[r2SCAN+U shifted to the HSE06 gap] Rb₃UI₂Br₆ in C2/m: refractive index at 589 nm (at 24° from a) = 0.54, refractive index at 589 nm (along b) = 1.44, refractive index at 589 nm (at 25° from c) = 1.49
[r2SCAN+U shifted to the HSE06 gap] BaFe₂(P₂O₇)₂ in P1̄: refractive index at 589 nm (at 36° from c) = 1.70, refractive index at 589 nm (at 51° from b) = 1.72, refractive index at 589 nm (at 41° from a) = 1.74
[r2SCAN shifted to the HSE06 gap] Nb9O21(PO4) in C2: refractive index at 589 nm (along b) = 2.20, refractive index at 589 nm (at 6° from a) = 2.23, refractive index at 589 nm (nearly perpendicular to the ab plane) = 2.23
[r2SCAN shifted to the HSE06 gap] AgV₂O₆ in C2/c: refractive index at 589 nm (at 21° from a) = 2.08, refractive index at 589 nm (along b) = 2.26, refractive index at 589 nm (at 45° from c) = 2.47
[r2SCAN+rVV10 shifted to the HSE06 gap] BiTaF₈ in P2₁/m: refractive index at 589 nm (at 5° from c) = 1.63, refractive index at 589 nm (nearly perpendicular to the bc plane) = 1.65, refractive index at 589 nm (along b) = 1.67
[r2SCAN+U shifted to the HSE06 gap] MnRhTaO₆ in P4₂nm: refractive index at 589 nm (across c) = 2.90, refractive index at 589 nm (along c) = 2.99
[r2SCAN+rVV10 shifted to the HSE06 gap] SrCa₈As₆ in R3̄: refractive index at 589 nm (across c) = 3.01, refractive index at 589 nm (along c) = 3.13
[r2SCAN+U shifted to the HSE06 gap] Li₄MnSnW₂O₁₂ in P1: refractive index at 589 nm (at 26° from c) = 2.36, refractive index at 589 nm (at 19° from a) = 2.37, refractive index at 589 nm (at 13° from b) = 2.40
[r2SCAN+rVV10 shifted to the HSE06 gap] RbMgIn₂Cl₅ in Immm: refractive index at 589 nm (along a) = 1.95, refractive index at 589 nm (along b) = 1.92, refractive index at 589 nm (along c) = 2.00
[r2SCAN+rVV10 shifted to the HSE06 gap] Sr2GeBr6 in P21/c: refractive index at 589 nm (at 17° from a) = 2.10, refractive index at 589 nm (at 17° from c) = 2.12, refractive index at 589 nm (along b) = 2.13
[r2SCAN+rVV10 shifted to the HSE06 gap] Np₂OCl₈ in Immm: refractive index at 589 nm (along a) = 1.80, refractive index at 589 nm (along b) = 2.02, refractive index at 589 nm (along c) = 1.94
[r2SCAN+U shifted to the HSE06 gap] Li5Ni3Ti2O10 in P-1: refractive index at 589 nm (at 34° from b) = 2.19, refractive index at 589 nm (at 40° from c) = 2.52, refractive index at 589 nm (at 39° from a) = 4.12
[r2SCAN shifted to the HSE06 gap] CsAgPbF6 in P312: refractive index at 589 nm (across c) = 1.51, refractive index at 589 nm (along c) = 1.48
[r2SCAN+rVV10 shifted to the HSE06 gap] Au₂(Se₆)(AsF₆)₂ in P1̄: refractive index at 589 nm (at 21° from a) = 2.19, refractive index at 589 nm (at 29° from c) = 2.23, refractive index at 589 nm (at 10° from b) = 2.77
[r2SCAN+rVV10 shifted to the HSE06 gap] C14H16CdN2O6 in P21/c: refractive index at 589 nm (along b) = 1.63, refractive index at 589 nm (at 15° from a) = 1.74, refractive index at 589 nm (at 49° from c) = 1.83
[r2SCAN shifted to the HSE06 gap] Na₂Mo₂O₅(SeO₃)₂ in C2/c: refractive index at 589 nm (along b) = 2.01, refractive index at 589 nm (nearly perpendicular to the bc plane) = 2.08, refractive index at 589 nm (at 5° from c) = 2.20
[r2SCAN+rVV10 shifted to the HSE06 gap] Na₂PbHfCl₈ in P2/m: refractive index at 589 nm (at 37° from a) = 1.80, refractive index at 589 nm (at 38° from c) = 1.91, refractive index at 589 nm (along b) = 1.92
[r2SCAN+rVV10 shifted to the HSE06 gap] Te₃Br in P1̄: refractive index at 589 nm (at 19° from c) = 3.97, refractive index at 589 nm (at 29° from a) = 5.10, refractive index at 589 nm (at 44° from b) = 5.64
[r2SCAN shifted to the HSE06 gap] TbYO₂(OH)₂ in Pm: refractive index at 589 nm (perpendicular to the ab plane) = 1.82, refractive index at 589 nm (along b) = 1.87, refractive index at 589 nm (along a) = 1.88
[r2SCAN+rVV10 shifted to the HSE06 gap] BaYCuTeS₂ in Cmcm: refractive index at 589 nm (along a) = 2.76, refractive index at 589 nm (along b) = 2.67, refractive index at 589 nm (along c) = 2.78
[r2SCAN+rVV10 shifted to the HSE06 gap] RbCu2I3 in Pnma: refractive index at 589 nm (along a) = 2.13, refractive index at 589 nm (along b) = 2.08, refractive index at 589 nm (along c) = 2.18
[r2SCAN+U shifted to the HSE06 gap] YAcCr₂O₈ in F222: refractive index at 589 nm (along a) = 2.44, refractive index at 589 nm (along b) = 2.26, refractive index at 589 nm (along c) = 2.26
[r2SCAN shifted to the HSE06 gap] Na2CoH5 in P4/mmm: refractive index at 589 nm (across c) = 1.82, refractive index at 589 nm (along c) = 1.84
[r2SCAN shifted to the HSE06 gap] Rb₃EuV₂O₈ in P3̄m1: refractive index at 589 nm (across c) = 1.79, refractive index at 589 nm (along c) = 1.82